- Ca3Zn7Ga4 [C2/m]: r²SCAN hyperbolic spectral bandwidth Δ(ħω) 0.00 eV, mean interband ε″ (800–2500 nm) 43
- MoMn2PtN [P4/mmm]: r²SCAN hyperbolic spectral bandwidth Δ(ħω) 0.00 eV, mean interband ε″ (800–2500 nm) 36
- Hf3Ni2Zn9 [Immm]: r²SCAN hyperbolic spectral bandwidth Δ(ħω) 0.00 eV, mean interband ε″ (800–2500 nm) 41
- Zr3CBiN [P-3m1]: r²SCAN hyperbolic spectral bandwidth Δ(ħω) 0.00 eV, mean interband ε″ (800–2500 nm) 47